Calculated properties

A vacant antimony site (Va(Sb)) in orthorhombic Ba2MgBiSb [Cmc21] (defect formation energy minimized over growth conditions) was studied in r²SCAN+rVV10 with HSE06 band edges (remark: further charges may be stable), where its formation energy with Fermi level in mid gap equals 1.26 eV. Within r²SCAN+rVV10 with HSE06 band edges, a sodium atom occupying a cesium lattice site (Na(Cs)) in anti-CdCl2-type Cs2O (defect formation energy minimized over growth conditions) is found to have a formation energy with Fermi level in mid gap of 0.28 eV.